First-principles data

Compound & Space group & Functional & Result \\
\hline
BaCaTi$_{2}$O$_{6}$ & P4/mmm & PET-OMat-S (machine-learned potential) & unit cell volume 124.3 Å³; number of atoms in the cell 10 \\
AlGa$_{2}$N$_{2}$P & I$\bar{4}$m2 & PET-OMAD-S (machine-learned potential) & unit cell volume 162.1 Å³; number of atoms in the cell 12; volume per atom 13.51 Å³ \\
CuIn8As7S32 & I-4 & r2SCAN+rVV10 & unit cell volume (Z = 2) 2385 Å³ \\
copper(II) oxide & P3m1 & DFT (PBEsol) & unit cell volume 110.6 Å³; number of atoms in the cell 10 \\
KSr2ZrCu3Zn & P3m1 & r2SCAN+rVV10 & unit cell volume 238.9 Å³; number of atoms in the cell 8 \\
Sc$_{3}$SeS$_{2}$ & P$\bar{3}$m1 & r2SCAN meta-GGA & unit cell volume (6 atoms) 111.2 Å³; volume per atom 18.53 Å³ \\
CuPtBa$_{2}$ & P2$_{1}$/m & HSE06 hybrid DFT & unit cell volume 253.8 Å³; number of atoms in the cell 8; volume per atom 31.73 Å³ \\
molybdenum & - & WC & unit cell volume (2 atoms) 31.00 Å³ \\